tetragonal CaBaAsF [#129] by r2SCAN+rVV10 => main component V_zz of the EFG tensor at F -1.35 ×10²¹ V/m², η_Q(F) 0.00
Rb2Y2US6 [C2/m] by r2SCAN+rVV10 => main component V_zz of the EFG tensor at Rb -5.43 ×10²¹ V/m², η_Q(Rb) 0.05, Rb quadrupolar coupling magnitude 17.5 MHz, highest pure quadrupole resonance frequency of rubidium 8.76 MHz, main component V_zz of the EFG tensor at Y 2.59 ×10²¹ V/m², η_Q(Y) 0.13
orthorhombic ZrMgBa2S5 [#36] by r2SCAN+rVV10 => main component V_zz of the EFG tensor at Mg 2.42 ×10²¹ V/m², η_Q(Mg) 0.42, Mg quadrupolar coupling magnitude 11.7 MHz, highest pure quadrupole resonance frequency of magnesium 3.39 MHz, main component V_zz of the EFG tensor at Zr -8.14 ×10²¹ V/m², η_Q(Zr) 0.54
tetragonal InPd14Nb [#123] by r2SCAN meta-GGA => main component V_zz of the EFG tensor at Nb -3.02 ×10²¹ V/m², η_Q(Nb) 0.00, Nb quadrupolar coupling magnitude 23.4 MHz, highest pure quadrupole resonance frequency of niobium 3.90 MHz, main component V_zz of the EFG tensor at In -0.90 ×10²¹ V/m², η_Q(In) 0.00
ScCrBr6 [P-31c] by r2SCAN+U+rVV10 => main component V_zz of the EFG tensor at Sc 0.38 ×10²¹ V/m², η_Q(Sc) 0.00, Sc quadrupolar coupling magnitude 2.03 MHz, highest pure quadrupole resonance frequency of scandium 0.436 MHz, main component V_zz of the EFG tensor at Cr -0.21 ×10²¹ V/m², η_Q(Cr) 0.00
trigonal In3Sb2 [#164] by r2SCAN+rVV10 => main component V_zz of the EFG tensor at Sb -5.27 ×10²¹ V/m², η_Q(Sb) 0.00, Sb quadrupolar coupling magnitude 69.1 MHz, highest pure quadrupole resonance frequency of antimony 20.7 MHz
SrRhPdGe2 [P4/nmm] by r2SCAN meta-GGA => main component V_zz of the EFG tensor at Pd -3.74 ×10²¹ V/m², η_Q(Pd) 0.00, Pd quadrupolar coupling magnitude 59.7 MHz, highest pure quadrupole resonance frequency of palladium 17.9 MHz
tetragonal FeSr3SbO7 [#107] by r2SCAN+U => main component V_zz of the EFG tensor at Fe 5.99 ×10²¹ V/m², η_Q(Fe) 0.00, main component V_zz of the EFG tensor at Sb -18.7 ×10²¹ V/m², η_Q(Sb) 0.00, Sb quadrupolar coupling magnitude 246 MHz, highest pure quadrupole resonance frequency of antimony 73.7 MHz
monoclinic CeLaLi2S4 [#10] by r2SCAN meta-GGA => main component V_zz of the EFG tensor at La 4.27 ×10²¹ V/m², η_Q(La) 0.08, La quadrupolar coupling magnitude 21.3 MHz, highest pure quadrupole resonance frequency of lanthanum 4.55 MHz
orthorhombic AgPtMg3 [#63] by r2SCAN meta-GGA => main component V_zz of the EFG tensor at Ag -1.17 ×10²¹ V/m², η_Q(Ag) 0.28
Ba2Ir2Sn [C2/c] by r2SCAN meta-GGA => main component V_zz of the EFG tensor at Ba 17.4 ×10²¹ V/m², η_Q(Ba) 0.96, Ba quadrupolar coupling magnitude 99.3 MHz, highest pure quadrupole resonance frequency of barium 56.8 MHz, main component V_zz of the EFG tensor at Sn -12.6 ×10²¹ V/m², η_Q(Sn) 0.08
orthorhombic CuGdCaSe2S [#63] by r2SCAN meta-GGA => main component V_zz of the EFG tensor at Se 9.45 ×10²¹ V/m², η_Q(Se) 0.25, main component V_zz of the EFG tensor at S 4.92 ×10²¹ V/m², η_Q(S) 0.73, S quadrupolar coupling magnitude 8.26 MHz, highest pure quadrupole resonance frequency of sulfur 4.48 MHz
Ba6AgTe2I3 [C2/m] by r2SCAN+rVV10 => main component V_zz of the EFG tensor at Ag -0.57 ×10²¹ V/m², η_Q(Ag) 0.22, main component V_zz of the EFG tensor at Te 3.27 ×10²¹ V/m², η_Q(Te) 0.06
rhombohedral GaTi6N [#148] by r2SCAN meta-GGA => main component V_zz of the EFG tensor at Ti -3.86 ×10²¹ V/m², η_Q(Ti) 0.55, Ti quadrupolar coupling magnitude 23.1 MHz, highest pure quadrupole resonance frequency of titanium 4.79 MHz, main component V_zz of the EFG tensor at Ga 3.14 ×10²¹ V/m², η_Q(Ga) 0.00
tetragonal ZrGaSe [#139] by r2SCAN meta-GGA => main component V_zz of the EFG tensor at Ga -9.94 ×10²¹ V/m², η_Q(Ga) 0.96, Ga quadrupolar coupling magnitude 41.1 MHz, highest pure quadrupole resonance frequency of gallium 23.5 MHz, main component V_zz of the EFG tensor at Zr 0.66 ×10²¹ V/m², η_Q(Zr) 0.00
orthorhombic InSr2SbSe5 [#36] by r2SCAN+rVV10 => main component V_zz of the EFG tensor at In 7.15 ×10²¹ V/m², η_Q(In) 0.77, In quadrupolar coupling magnitude 133 MHz, highest pure quadrupole resonance frequency of indium 21.2 MHz, main component V_zz of the EFG tensor at Sb -11.4 ×10²¹ V/m², η_Q(Sb) 0.02
orthorhombic ordered KI0.25Cl0.75 [#65] by r2SCAN+rVV10 => main component V_zz of the EFG tensor at I -2.70 ×10²¹ V/m², η_Q(I) 0.93, I quadrupolar coupling magnitude 44.8 MHz, highest pure quadrupole resonance frequency of iodine 12.0 MHz
triclinic MoSe6ICl6 [#2] by r2SCAN+U+rVV10 => main component V_zz of the EFG tensor at Mo 13.2 ×10²¹ V/m², η_Q(Mo) 0.40, Mo quadrupolar coupling magnitude 7.03 MHz, highest pure quadrupole resonance frequency of molybdenum 2.05 MHz, main component V_zz of the EFG tensor at I 140 ×10²¹ V/m², η_Q(I) 0.01
C5H4Br13Cu5N [P-1] by r2SCAN+rVV10 => main component V_zz of the EFG tensor at N 1.80 ×10²¹ V/m², η_Q(N) 0.36, N quadrupolar coupling magnitude 0.888 MHz, highest pure quadrupole resonance frequency of nitrogen 0.745 MHz
tetragonal TiSiS [#129] by r2SCAN meta-GGA => main component V_zz of the EFG tensor at Ti -1.89 ×10²¹ V/m², η_Q(Ti) 0.00, Ti quadrupolar coupling magnitude 11.3 MHz, highest pure quadrupole resonance frequency of titanium 2.41 MHz, main component V_zz of the EFG tensor at Si -3.11 ×10²¹ V/m², η_Q(Si) 0.00
monoclinic YTlNaCl5 [#15] by r2SCAN+rVV10 => main component V_zz of the EFG tensor at Na 0.69 ×10²¹ V/m², η_Q(Na) 0.65, Na quadrupolar coupling magnitude 1.72 MHz, highest pure quadrupole resonance frequency of sodium 0.920 MHz, main component V_zz of the EFG tensor at Tl -12.1 ×10²¹ V/m², η_Q(Tl) 0.39
monoclinic Pd6Ni3Fe [#11] by r2SCAN meta-GGA => main component V_zz of the EFG tensor at Fe -0.61 ×10²¹ V/m², η_Q(Fe) 0.59
monoclinic CrInCoS3 [#11] by r2SCAN meta-GGA => main component V_zz of the EFG tensor at Co 5.34 ×10²¹ V/m², η_Q(Co) 0.49, Co quadrupolar coupling magnitude 54.3 MHz, highest pure quadrupole resonance frequency of cobalt 11.3 MHz, main component V_zz of the EFG tensor at In 3.90 ×10²¹ V/m², η_Q(In) 0.87
monoclinic ZnTlLiSe2 [#12] by r2SCAN meta-GGA => main component V_zz of the EFG tensor at Zn 1.87 ×10²¹ V/m², η_Q(Zn) 0.65, Zn quadrupolar coupling magnitude 5.52 MHz, highest pure quadrupole resonance frequency of zinc 1.55 MHz